Simulation summary

Compound; Space group; Method; Remark; Result
AgAlMgTe3; Cm, No. 8; PET-OMat-S (machine-learned potential); -; "volume of the conventional unit cell 390.7 Å³; number of formula units Z 2; volume per atom 32.55 Å³"
O7Pb2Y2; Fd-3m, No. 227; r2SCAN; -; "volume of the conventional unit cell 1213 Å³; number of formula units Z 8"
Ge3Si2Sn; I-4m2, No. 119; r2SCAN; -; "volume of the conventional unit cell (12 atoms) 282.7 Å³; volume per atom 23.56 Å³"
AgLi2Sb; Fm-3m, No. 225; PBEsol; doubtful: the cell's symmetry or starting geometry may have kept it from a lower structure; "volume of the conventional unit cell 269.8 Å³; number of atoms in the cell 16; volume per atom 16.86 Å³"
Ca2Cd3Cu2; C2/m, No. 12; PBEsol; -; volume of the conventional unit cell (Z = 2) 294.7 Å³
CdHgS3SeZn2; Cm, No. 8; MACE-MPA-0 (machine-learned potential); -; "volume of the conventional unit cell 387.1 Å³; number of formula units Z 2"
AgAl2CuSe2Te2; P1, No. 1; PET-OMAD-S (machine-learned potential); -; "volume of the conventional unit cell 203.1 Å³; number of formula units Z 1; volume per atom 25.39 Å³"
AlGaNP; P3m1, No. 156; HSE06; -; volume of the conventional unit cell (8 atoms) 121.6 Å³
KInP2; C2221; r2SCAN+rVV10; -; volume of the conventional unit cell (Z = 4) 437.8 Å³
PtPdCuGa; P4mm; vdW-DF2; -; volume of the conventional unit cell (4 atoms) 63.34 Å³
chalcopyrite ZnGeP2; I-42d; MACE-MPA-0 (machine-learned potential); -; "volume of the conventional unit cell 329.2 Å³; number of atoms in the cell 16; volume per atom 20.58 Å³"
GdIrSi3; I4mm; PBEsol; -; volume of the conventional unit cell (10 atoms) 169.6 Å³
CrO8Ta2Ti; Imm2, No. 44; CHGNet 0.3.0 (machine-learned potential); -; "volume of the conventional unit cell (24 atoms) 276.1 Å³; volume per atom 11.51 Å³"
AuIn4Ni7; P2/m, No. 10; SevenNet-l3i5 (machine-learned potential); -; volume of the conventional unit cell (Z = 1) 174.7 Å³
Ge4SiSn; Imm2, No. 44; GFN1-xTB (tight binding); -; "volume of the conventional unit cell 302.2 Å³; number of formula units Z 2"
zinc selenate (ZnSeO4); Cmcm, No. 63; r2SCAN; -; "volume of the conventional unit cell 291.4 Å³; number of atoms in the cell 24"
B20 osmium monosilicide; -; optB88-vdW; -; volume of the conventional unit cell (8 atoms) 111.7 Å³
Al2BaTe4; P4/nbm, No. 125; PBEsol; -; "volume of the conventional unit cell (Z = 2) 474.8 Å³; volume per atom 33.91 Å³"
GaI2Li; I41/amd, No. 141; r2SCAN+rVV10; -; volume of the conventional unit cell (16 atoms) 496.6 Å³
Cd3Zn2S5; I4/mmm; PBEsol; -; "volume of the conventional unit cell 365.0 Å³; number of formula units Z 2"
beta-stannous fluoride; P212121, No. 19; r2SCAN; -; volume of the conventional unit cell (12 atoms) 219.1 Å³
AlB2-type ZrB2; P6/mmm; rSCAN; -; "volume of the conventional unit cell 30.72 Å³; number of formula units Z 1; volume per atom 10.24 Å³"
HfN2Zr; P-6m2, No. 187; PBEsol; -; "volume of the conventional unit cell 46.34 Å³; number of formula units Z 1"
monoclinic GaTe; C2/m; r2SCAN+D4; -; volume of the conventional unit cell (Z = 12) 737.3 Å³
Al2NiS4; C2/m, No. 12; rVV10; -; "volume of the conventional unit cell 277.4 Å³; number of formula units Z 2"
AgScZn2; F-43m, No. 216; PBEsol+SOC; -; volume of the conventional unit cell (Z = 4) 259.4 Å³
Mn3Ti3Sn2O16; Cm; r2SCAN+U; -; "volume of the conventional unit cell 551.5 Å³; number of formula units Z 2; volume per atom 11.49 Å³"
BrCsI2Pb perovskite; P4/mmm, No. 123; MACE-MPA-0 (machine-learned potential); -; volume of the conventional unit cell (Z = 1) 247.8 Å³
NiTi2; Cmcm, No. 63; MEAM (force field); -; "volume of the conventional unit cell 363.0 Å³; number of formula units Z 8"
BiMg5Pd6; P4/mmm, No. 123; r2SCAN; -; "volume of the conventional unit cell 199.6 Å³; number of formula units Z 1"
BaP; C2/m, No. 12; PBEsol; -; "volume of the conventional unit cell 237.3 Å³; number of formula units Z 4"
Li2CuHgCl6; P1; r2SCAN; -; volume of the conventional unit cell (10 atoms) 219.4 Å³